Simulation summary

RbNaGe2As2 (space group P3m1) / r2SCAN+rVV10 / As 4s PDOS per atom integrated over occupied states 1.6 / barycentre of the filled part of the As 4s band referenced to the valence band edge E_v -10.97 eV / As 4p PDOS per atom integrated over occupied states 3.7 / barycentre of the filled part of the As 4p band referenced to the valence band edge E_v -3.20 eV
Zn2AgBa (space group R-3m, rhombohedral) / HISS+SOC / calculated E_gap 0.00 eV
TiCr2O5 (space group Cmcm, orthorhombic), at 600 K / r2SCAN+U / frequency at which the normalised accumulated lattice thermal conductivity for 100 nm crystallites reaches 50% 129 1/cm / frequency at which the normalised accumulated lattice thermal conductivity for 100 nm crystallites reaches 90% 333 1/cm
Al5Ir4Fe (space group P4/mmm, tetragonal) / DFT (r2SCAN) / elastic stiffness constant C11 438 GPa / elastic stiffness constant C12 141 GPa / elastic stiffness constant C13 148 GPa / elastic stiffness constant C33 434 GPa / elastic stiffness constant C44 147 GPa / elastic stiffness constant C66 149 GPa
InBiTe (space group Pnma, orthorhombic), electron transport / r2SCAN + spin-orbit coupling (remark: The undoped crystal's own electrons and holes change the coefficient by 10 μV/K or more up to 10¹⁹ per cm³ at 600 K and up to 10¹⁹ at 900 K, and the second set's often at heavier doping and lower temperature too. Those values hang on the gap, and on giving electrons and holes the same relaxation time. r2SCAN usually makes a gap too narrow. HSE06 gives these bands a gap of 0.37 eV) / Seebeck coefficient at 900 K and a carrier concentration of 1e+18 cm⁻³ -111 μV/K / Seebeck coefficient at 900 K and a carrier concentration of 1e+19 cm⁻³ -174 μV/K / Seebeck coefficient at 900 K and a carrier concentration of 1e+20 cm⁻³ -203 μV/K / Seebeck coefficient at 900 K and a carrier concentration of 1e+21 cm⁻³ -84 μV/K
calcium hydroxybromide (Ca(OH)Br) (space group C2/m, monoclinic) / hybrid DFT (HSE06) / calculated minimum direct energy gap 5.96 eV / calculated band gap in the presence of spin-orbit coupling 5.89 eV
PtCa4O6 (space group R-3c, rhombohedral) / DFT (r2SCAN) / E above hull 5 meV atom⁻¹ / cohesive energy 5.40 eV atom⁻¹ / ρ 5.34 g cm⁻³ / ΔE_f with SOC -2.586 eV atom⁻¹
film of Nb (110) on ScAl3N4 (010) [wurtzite (11-20)] / r2SCAN+rVV10 with HSE06 band edges (remark: this method failed a lab check: a barrier's change between two metals on one substrate) / E_c − E_F at the interface 1.94 eV / E_F − E_v at the interface 3.10 eV
NbLaNaKO5 (space group P4/nmm, tetragonal), vacancy on the lanthanum sublattice / r2SCAN with HSE06 band edges / 300 K emission peak width (FWHM) for capture of a CBM electron by the -2 charge state 0.80 eV
ordered TaW0.5Mo1.5 (space group Amm2, orthorhombic) / vdW-DF3-opt2 / calculated E_gap 0.00 eV
Y6Si2SeS3 (space group C2/m, monoclinic) / DFT (r2SCAN) / mean Y Bader volume 15.7 Å^3 / mean Si Bader volume 32.9 Å^3 / mean Se Bader volume 31.1 Å^3 / mean S Bader volume 28.7 Å^3
SnGa4ZnBeGeP8 (space group P-421m, tetragonal) / DFT (r2SCAN) / compression modulus 85 GPa
Ru3Lu3Ce (space group R3m, rhombohedral) / DFT (r2SCAN) / free-carrier plasma frequency 3.15 eV / RMS Fermi velocity 4.13 ×10⁵ m/s / ρλ 21.6 ×10⁻¹⁶ Ω m² / minimum plasma frequency 2.97 eV / plasma frequency along the direction where it is highest 3.23 eV / ρλ product along the best axis 20.5 ×10⁻¹⁶ Ω m²
ZrNb5C4 (space group C2/m) / DFT (r2SCAN) / electric field gradient V_zz at Zr -0.71 ×10²¹ V/m² / asymmetry parameter of the electric field gradient at Zr 0.93 / magnitude of C_Q(Zr) 3.03 MHz / highest zero-field quadrupole resonance frequency of the Zr nuclei 0.811 MHz
CH3O3PPb (space group R-3), (11-20) surface, ending in H over half a plane of H and C, from the bulk band edges / hybrid DFT (HSE06) / CBM depth below vacuum 1.55 eV
Ba4FeTa10O30 (space group Imm2) / r2SCAN+U / mean Ba Bader volume 22.8 Å^3 / mean Fe Bader volume 10.3 Å^3 / mean Ta Bader volume 9.0 Å^3 / mean O Bader volume 13.8 Å^3
In4CuMg (space group I4/mcm, tetragonal) / DFT (r2SCAN) / free-carrier plasma frequency 5.95 eV / RMS Fermi velocity 9.86 ×10⁵ m/s / ρλ 14.9 ×10⁻¹⁶ Ω m² / minimum plasma frequency 5.52 eV / plasma frequency along the direction where it is highest 6.74 eV / ρλ product along the best axis 12.6 ×10⁻¹⁶ Ω m²
Zr2Sn (space group I4/mcm), spin-orbit: if heavy / the bands' velocities (r2SCAN, with PBEsol's spin-orbit correction) / r²SCAN intraband plasma frequency with spin-orbit coupling correction, if any 3.31 eV
D022 Ni3Nb, +1% uniaxial strain along [110], other dimensions held / DFT (r2SCAN) / lowest zone-centre optic mode frequency (negative when imaginary) 178.8 1/cm
SrCeCuTe3 (space group Cmcm) / r2SCAN+rVV10 / magnitude of the Ce spin magnetic moment with spin-orbit coupling 1.04 Bohr magnetons
SrAsH (space group R3m, rhombohedral) / DFT (r2SCAN) / elastic stiffness constant C11 68.8 GPa / elastic stiffness constant C12 23.6 GPa / elastic stiffness constant C13 22.0 GPa / elastic stiffness constant C33 58.0 GPa / elastic stiffness constant C44 29.7 GPa / elastic stiffness constant C14 -9.5 GPa
cubic CdSe (110)/ZnSnSb2 (110) junction / r2SCAN+rVV10 with dielectric-dependent hybrid r2SCAN band edges (remark: not checked against measurements) / valence band discontinuity ΔE_v (positive if higher in CdSe) -1.59 eV / conduction band discontinuity ΔE_c (positive if higher in CdSe) -0.15 eV
Sc2Co3Pt (space group R-3m), neutral Pt-on-Co antisite, 24-atom cell, from the pure elements / hybrid DFT (HSE06) (remark: doubtful: it includes the strain energy of another functional's geometry) / defect formation enthalpy ΔH_f -0.88 eV
film of La4Ti3O12 (0001) on SnNb2O6 (100) / r2SCAN+rVV10 / separation work 0.80 J m⁻² / d_min (film–substrate) 2.04 Å / dipole-induced potential shift at the interface -0.50 eV
K2Rb3CsAs2 (space group P3m1, trigonal), +1% uniaxial strain along [0001] / SevenNet-0 (machine-learned potential) / lowest zone-centre optic mode frequency (negative when imaginary) 34.18 1/cm
4H-carborundum, substitutional chlorine on the carbon site adjacent to a nitrogen interstitial / DFT (r2SCAN) (remark: Cl_C–N_i(+2) is lower with its parts further apart; N_i can rearrange into a lower defect) / association energy (Cl_C (q = +2) + N_i (q = 0) ⇌ (Cl_C–N_i) (q = +2), positive if bound) 2.18 eV
D019 GaFe3 / PBEsol+DMFT / maximum dynamically screened moment of a d shell in the paramagnetic state 1.481 Bohr magnetons / largest instantaneous d-shell magnetic moment 2.189 Bohr magnetons / quasiparticle mass enhancement 1/Z 3.796
NpSm3Rb4S8 (space group R-3m, rhombohedral) / r2SCAN+rVV10 shifted to the HSE06 gap (remark: 4f levels left out) / calculated absorption edge offset above E_g 0.05 eV / optical absorption edge at 10 μm⁻¹ (direct transitions only) 4.16 eV / optical absorption coefficient for vertical transitions at a wavelength of 589 nm 3.3 per μm / limiting efficiency of a 0.5-micrometre-thick solar cell based on the direct absorption spectrum 24.1 %
La2Sn2O7 (space group Fd-3m), at 300 K / DFT (r2SCAN) / median mean free path of heat-carrying phonons 130 nm / median phonon group velocity (heat-carrying modes) 3.3 km s⁻¹ / median phonon lifetime (heat-carrying modes) 28 ps
PdLa4Se3 (space group P2/c, monoclinic) / r2SCAN+rVV10 / E_form -1.87 eV atom⁻¹
dirubidium tetrathiomolybdate (Rb2MoS4) (space group Pnma, orthorhombic), (101) surface plane, top layer Rb, then 2 S, S, Mo, Rb, RbS2 and S / r2SCAN+rVV10 / surface relaxation Δz of the outer Rb atoms (relative to the slab center, outward positive) -0.31 Å
Ti (space group P63/mmc) / DFT (r2SCAN) / modulus of elasticity in shear 43.4 GPa / Young modulus 115 GPa / Poisson coefficient 0.32 / ρ 4.56 g cm⁻³ / incompressibility K 108 GPa / universal elastic anisotropy index 0.35 [experimental value: Ti (hcp, P63/mmc): Young's modulus = 106 GPa, Poisson's ratio = 0.33; Ti (phase not stated): shear modulus = 44 GPa (listed as C44 of isotropic polycrystal); Ti (α (hcp), P63/mmc): bulk modulus = 105.1 GPa; Ti (α, hexagonal close-packed, P63/mmc): density = 4.51 g/cm³ (298 K)]